First-principles data

Compound & Symmetry & Method & Result \\
\hline
MgRuP$_{2}$ & R3m & DFT (r2SCAN) & cell volume (hexagonal axes, Z = 3) 245.7 Å³ \\
FeO & C2/c & r2SCANh & cell volume 80.24 Å³; number of atoms in the cell 8; volume per atom 10.03 Å³ \\
Ru$_{3}$O$_{8}$ & P2$_{1}$/c & DFT (r2SCAN) & cell volume (22 atoms) 235.0 Å³; volume per atom 10.68 Å³ \\
LiBa$_{2}$N & P4$_{2}$/nmc & r2SCAN+rVV10 & cell volume 1035 Å³; number of formula units Z 8; volume per atom 32.34 Å³ \\
SbAlAs$_{2}$ & P3m1 & DFT (PBE) & cell volume 109.3 Å³; number of atoms in the cell 4; volume per atom 27.34 Å³ \\
MgLaNi$_{2}$P$_{2}$ & P$\bar{3}$m1 & OFR2 & cell volume (6 atoms) 94.61 Å³ \\
MnRu$_{3}$ & Pmmn & DFT (r2SCAN) & cell volume 107.3 Å³; number of formula units Z 2 \\
La$_{2}$Rh & R$\bar{3}$m & PET-OMat-S (machine-learned potential) & cell volume (hexagonal axes) 293.6 Å³; number of formula units Z 3; volume per atom 32.62 Å³ \\
GaAlNP & Pmc2$_{1}$ & DFT (PBEsol) & cell volume 120.0 Å³; number of formula units Z 2 \\
Mg$_{2}$Ag$_{2}$Zn$_{5}$Al & P4/mbm & DFT (r2SCAN) & cell volume 336.4 Å³; number of atoms in the cell 20 \\
ordered PbSe$_{0.5}$Te$_{0.5}$ & Imma & DFT (r2SCAN) & cell volume (32 atoms) 1031 Å³ \\
Sb$_{2}$Te$_{2}$Se & R3m & r2SCAN+D4 & cell volume (hexagonal axes, Z = 3) 465.2 Å³; volume per atom 31.01 Å³ \\